Computed values

In4Sn3O12 (space group P-1)
functional: r2SCAN meta-GGA
unit cell volume: 462.8 Å³
number of formula units Z: 2